Calculated properties

CdSe (F-43m, no. 216), temperature: 300 by Boltzmann equation in PET-MAD, on a structure that the potential relaxed and DFT didn't → mean lattice thermal conductivity κ_L at room temperature (BTE, machine learning potential) 9.61 W/m·K, κ_L along the highest-κ_L direction (BTE, MLIP, 300 K) 9.61 W/m·K, κ_L along the lowest-κ direction at room temperature (MLIP, BTE) 9.61 W/m·K, κ_L anisotropy (max/min) at room temperature from the phonon BTE with an ML potential 1.00, isotopically pure mean κ_L at room temperature (MLIP, BTE) 9.90 W/m·K, mean relative phonon linewidth at room temperature (BTE, machine-learning potential) 3.14 %; vs experimental value: CdSe (P63mc): thermal conductivity 9 W/(m K) (300 K, approximate)
Lu4Ti3O12 (P1), temperature: 300 by Boltzmann equation in PET-MAD, on a structure that the potential relaxed and DFT didn't → mean lattice thermal conductivity κ_L at room temperature (BTE, machine learning potential) 4.00 W/m·K, κ_L along the highest-κ_L direction (BTE, MLIP, 300 K) 4.67 W/m·K, κ_L along the lowest-κ direction at room temperature (MLIP, BTE) 3.26 W/m·K, κ_L anisotropy (max/min) at room temperature from the phonon BTE with an ML potential 1.43, isotopically pure mean κ_L at room temperature (MLIP, BTE) 4.01 W/m·K, mean relative phonon linewidth at room temperature (BTE, machine-learning potential) 2.96 %